compound	space group	method	result
MgCN2 (magnesium cyanamide)	I-42d	PBEsol	unit cell volume (Z = 8) 444.2 Å³; volume per atom 13.88 Å³
chalcopyrite copper gallium disulfide	I-42d	r2SCAN+rVV10	unit cell volume 293.9 Å³; number of formula units Z 4; volume per atom 18.37 Å³
KAg3S2	R-3m	r2SCAN	unit cell volume (hexagonal axes) 425.7 Å³; number of formula units Z 3
AgNa2YCl6	R3	r2SCAN	cell volume (hexagonal axes, 30 atoms) 768.5 Å³
Nb3WCr8	P3m1	r2SCAN	conventional cell volume (12 atoms) 163.4 Å³; volume per atom 13.62 Å³
MgHfPtCu	F-43m	r2SCAN	unit cell volume 262.1 Å³; number of atoms in the cell 16
In3Ga3P2As4	Pm	vdW-DF	cell volume V 329.3 Å³; number of atoms in the cell 12
GaAl4B3P8	Cm	SevenNet-0 (machine-learned potential)	volume of the unit cell (32 atoms) 548.9 Å³
Rb2NaMoF6	P4/mmm	r2SCAN+U	unit-cell volume (Z = 1) 161.4 Å³
Sn2GeSiO8	C2	MACE-MPA-0 (machine-learned potential)	unit cell volume 436.5 Å³; number of formula units Z 2
cubic perovskite calcium zirconium oxide	-	PBE	unit cell volume 70.86 Å³; number of formula units Z 1
CsRbNp2Cu2S6	Amm2	MACE-MPA-0 (machine-learned potential)	unit cell volume 631.3 Å³; number of formula units Z 2
Ni3Pd	Fm-3m	MEAM (force field)	cell volume V (16 atoms) 193.0 Å³
SnSi2CGe2	P3m1	PBE	unit cell volume (6 atoms) 120.9 Å³
fluorite-type PtSn2	Fm-3m	r2SCAN+SOC	cell volume V (Z = 4) 271.4 Å³; volume per atom 22.62 Å³
Ti2TaNbCu4	P4/mmm	r2SCAN	unit cell volume 116.8 Å³; number of formula units Z 1
Pb3Sn2HgTe6	C2/m	MACE-MPA-0 (machine-learned potential)	unit cell volume (Z = 2) 802.9 Å³; volume per atom 33.45 Å³
AuCdGaTe3	Cm	PBEsol	unit-cell volume 373.2 Å³; number of atoms in the cell 12
SiP2S6	R3	r2SCAN+rVV10	cell volume V (hexagonal axes) 554.3 Å³; number of formula units Z 3; volume per atom 20.53 Å³
CuPt-ordered Ga2AsP	-	HSE06+D3	cell volume V (hexagonal axes) 250.2 Å³; number of formula units Z 3
Nb2TiVO8	Cmmm	PBEsol	unit-cell volume 261.6 Å³; number of atoms in the cell 24
InGaS2	P-6m2	PET-OMAD-S+D3(BJ) (machine-learned potential)	cell volume 179.3 Å³; number of atoms in the cell 8
AlBP2	Pmc21	PBEsol	conventional cell volume (Z = 2) 125.3 Å³; volume per atom 15.67 Å³
Sc3AlB8	P6/mmm	PET-OMAD-S (machine-learned potential)	cell volume V (Z = 1) 113.0 Å³; volume per atom 9.416 Å³
W6B3C	Amm2	HSE12	cell volume V 225.9 Å³; number of formula units Z 2
Rb2Ba3Si4Te4O24	R-3	r2SCAN+rVV10	unit cell volume (hexagonal axes) 1554 Å³; number of atoms in the cell 111
Hg3Zn3SeTe5	P3m1	PET-MAD-S 1.6 (machine-learned potential)	unit-cell volume (12 atoms) 371.4 Å³; volume per atom 30.95 Å³
Zn6VO4(PO4)3	P1	r2SCAN	unit-cell volume 336.4 Å³; number of atoms in the cell 26
Sr2CuSb	Fm-3m	HSE06	cell volume 489.6 Å³; number of formula units Z 4; volume per atom 30.60 Å³
Pb4S3	R-3m	LDA	unit-cell volume (hexagonal axes, 21 atoms) 527.4 Å³
Zn3SeTe2	Imm2	PBE	cell volume (12 atoms) 329.4 Å³; volume per atom 27.45 Å³
TaNbN	P3m1	rVV10	unit cell volume 42.17 Å³; number of formula units Z 1